Computed values

r2SCAN predicts that Nb4F7 in Cmmm (NSP calculation) has a volume of 13.5 Å³/atom.